Crystal, Space group, Method, Result
SnSi₃Ge₄, R3m, DFT-r2SCAN, cell volume V (hexagonal axes) 553.3 Å³; number of formula units Z 3; volume per atom 23.05 Å³
SrBi₂PbO₆, R3, DFT-PBEsol, "cell volume V (hexagonal axes, Z = 3) 483.9 Å³"
Cu2CdSnTe4, Pmn21, r2SCAN+rVV10, volume of the conventional unit cell 475.4 Å³; number of formula units Z 2
AgIn2AsS2, I-4m2, DFT-PBEsol, cell volume V 303.6 Å³; number of atoms in the cell 12; volume per atom 25.30 Å³
zinc-blende BP, F-43m, WC, volume of the unit cell 92.59 Å³; number of atoms in the cell 8; volume per atom 11.57 Å³
CsCd₄Bi₃, P4/mmm, r2SCAN-L, cell volume V (Z = 1) 274.9 Å³
CuAuCrO₅, Pna2₁, r2SCAN+U, unit cell volume (Z = 4) 469.4 Å³; volume per atom 14.67 Å³
Mo3Co2Ni, P-6m2, SevenNet-0 (machine-learned potential), cell volume V 80.10 Å³; number of formula units Z 1; volume per atom 13.35 Å³
LuNiPb, P6₃mc, DFT-r2SCAN, unit-cell volume (6 atoms) 123.4 Å³
ScHf₂Zr₃N₆, C2/m, DFT-r2SCAN, volume of the unit cell 282.5 Å³; number of atoms in the cell 24; volume per atom 11.77 Å³
α-quartz-type BeF₂, -, DFT-r2SCAN, conventional cell volume (9 atoms) 97.47 Å³; volume per atom 10.83 Å³
Sc6RhAs2, P-62m, DFT-r2SCAN, unit cell volume 181.7 Å³; number of formula units Z 1; volume per atom 20.19 Å³
AgSc₈In₇F₄₈, R3̄, DFT-r2SCAN, unit cell volume (hexagonal axes) 2884 Å³; number of atoms in the cell 192
YbAuZn, Pnma, DFT-r2SCAN, unit-cell volume (Z = 4) 244.1 Å³
InAlCl₆, C2, MACE-MPA-0+D3(BJ) (machine-learned potential), volume of the conventional unit cell (16 atoms) 400.6 Å³; volume per atom 25.04 Å³
Mo₂GeSi₃, P4mm, PET-MAD-S 1.6 (machine-learned potential), unit cell volume (6 atoms) 82.23 Å³
C₂H₆Cl₃O₂Ta, P1̄, r2SCAN+rVV10, unit cell volume 737.5 Å³; number of formula units Z 4
hexagonal LaCl₃, P6₃/m, DFT-PBE, conventional cell volume (8 atoms) 219.3 Å³
GeSi₂O₆, C2, SevenNet-l3i5 (machine-learned potential), volume of the conventional unit cell (18 atoms) 245.7 Å³; volume per atom 13.65 Å³
MgTi₄C₂S, P6₃/mmc, DFT-r2SCAN, conventional cell volume 223.5 Å³; number of atoms in the cell 16; volume per atom 13.97 Å³
CaMg₂AsSb, P3m1, vdW-DF, cell volume 136.5 Å³; number of formula units Z 1
InAlBP₃, Cm, r2SCAN+rVV10, unit cell volume 222.4 Å³; number of formula units Z 2
InP, -, vdW-DF2, volume of the unit cell 231.9 Å³; number of atoms in the cell 8
K₄InBr₄Cl, I4/m, r2SCAN+rVV10, unit cell volume (Z = 2) 683.4 Å³
LiAg₃Te₂, P1̄, r2SCAN+rVV10, cell volume 267.5 Å³; number of formula units Z 2
CaYTi₄Si₂, Amm2, DFT-r2SCAN, volume of the conventional unit cell (16 atoms) 323.5 Å³
antifluorite K₂Se, -, r2SCAN+D4, unit-cell volume (Z = 4) 448.9 Å³
Ga₅NAs₃Sb, R3m, DFT-PBEsol, "unit cell volume (hexagonal axes, Z = 3) 643.6 Å³; volume per atom 21.45 Å³"
CePd₂As₂, I4/mmm, DFT-r2SCAN, volume of the conventional unit cell (Z = 2) 192.6 Å³
Ag2MgGeS4, Pmn21, r2SCAN+rVV10, conventional cell volume (Z = 2) 352.5 Å³
Ga₄Br₇, R3̄m, DFT-r2SCAN, "volume of the conventional unit cell (hexagonal axes, 66 atoms) 2109 Å³; volume per atom 31.95 Å³"
CsRb₅Au₂Br₄, C2/m, DFT-PBEsol, unit cell volume 990.5 Å³; number of formula units Z 2